First-principles data

1. hexagonal BaIr2Al9 in #191: r2SCAN volume of the conventional unit cell 233.2 Å³, number of atoms in the cell 12, volume per atom 19.43 Å³
2. monoclinic Cs3KAg2Sb2 in #6: PET-OMat-S+D3(BJ) (machine-learned potential) volume of the conventional unit cell (8 atoms) 313.9 Å³, volume per atom 39.23 Å³
3. orthorhombic Pb2SeS3 in #42: BEEF-vdW volume of the conventional unit cell 618.2 Å³, number of atoms in the cell 24
4. hexagonal ScB5P6 in #189: PBE+D3(BJ) volume of the conventional unit cell (12 atoms) 185.5 Å³
5. cubic ScAgCuMg in #216: BEEF-vdW volume of the conventional unit cell 292.5 Å³, number of atoms in the cell 16
6. rhombohedral YIn3GaN5 in #160: PET-OMAD-S (machine-learned potential) volume of the conventional unit cell (hexagonal axes, Z = 3) 454.6 Å³
7. rhombohedral Li5F3Cl2 in #166: PBEsol volume of the conventional unit cell (hexagonal axes, 30 atoms) 338.2 Å³, volume per atom 11.27 Å³
8. crocoite (PbCrO4): r2SCANh volume of the conventional unit cell 351.4 Å³, number of formula units Z 4, volume per atom 14.64 Å³
9. h-BN in P63/mmc: rev-vdW-DF2 volume of the conventional unit cell 35.49 Å³, number of formula units Z 2
10. SrCuAs in P-6m2: PBEsol volume of the conventional unit cell 65.37 Å³, number of formula units Z 1
11. orthorhombic LuFe2SiC in #63: r2SCAN volume of the conventional unit cell (20 atoms) 260.0 Å³
12. orthorhombic CsMgAuTe2 in #67: PET-OMat-S (machine-learned potential) volume of the conventional unit cell (20 atoms) 752.1 Å³
13. W2S5O in C2/m: HSE06 (remark: doubtful: it relaxed to a cell whose proportions differ from the given one's by over 8%) volume of the conventional unit cell (Z = 2) 467.4 Å³
14. trigonal RbNaCrO4 in #147: r2SCAN volume of the conventional unit cell (14 atoms) 253.1 Å³, volume per atom 18.08 Å³
15. tetragonal Ti4Pd4Au3 in #139: r2SCAN volume of the conventional unit cell 351.3 Å³, number of atoms in the cell 22
16. tetragonal Ga4GeSb2Se in #121: r2SCAN volume of the conventional unit cell (16 atoms) 421.6 Å³
17. MgZrSb2 in Imm2: r2SCAN+rVV10 volume of the conventional unit cell 411.5 Å³, number of formula units Z 4
18. monoclinic CdZn3Ga4Sb4Te4 in #8: r2SCAN+rVV10 volume of the conventional unit cell 929.9 Å³, number of formula units Z 2
19. hexagonal CuCoNi2 in #187: PBEsol volume of the conventional unit cell 42.49 Å³, number of atoms in the cell 4
20. rhombohedral Hf2NbMoC4 in #160: PBE volume of the conventional unit cell (hexagonal axes) 279.1 Å³, number of atoms in the cell 24
21. tetragonal Cr5Nb2W2O18 in #102: r2SCAN+U volume of the conventional unit cell (Z = 2) 577.3 Å³
22. ZrPdGe2 in P4/nmm: LDA volume of the conventional unit cell (8 atoms) 131.7 Å³
23. Hg4Se2STe in Pm: HSE06 volume of the conventional unit cell 239.9 Å³, number of atoms in the cell 8
24. SiSe2 in I-42d: LDA volume of the conventional unit cell (12 atoms) 290.5 Å³
25. tetragonal Al2SbAs in #115: PET-OMAD-S (machine-learned potential) volume of the conventional unit cell 103.6 Å³, number of formula units Z 1
26. tetragonal La3RhTe2 in #139: PBEsol volume of the conventional unit cell 368.3 Å³, number of formula units Z 2
27. orthorhombic Tm3Os in #62: r2SCAN+rVV10 volume of the conventional unit cell 396.2 Å³, number of formula units Z 4, volume per atom 24.76 Å³
28. cubic FeVO4 in #216: PBE volume of the conventional unit cell (Z = 4) 558.0 Å³, volume per atom 23.25 Å³
29. Ca2TiVO6 in P21/c: HSE06 volume of the conventional unit cell (Z = 2) 217.8 Å³, volume per atom 10.89 Å³
30. rhombohedral Ba2BiTaO6: HSE06 volume of the conventional unit cell (hexagonal axes) 470.7 Å³, number of formula units Z 3
31. Gd3Pt4Au7 in Pnnm: PBE+U volume of the conventional unit cell (Z = 2) 580.7 Å³, volume per atom 20.74 Å³
32. tetragonal SrN2 in #139: r2SCAN volume of the conventional unit cell 92.52 Å³, number of formula units Z 2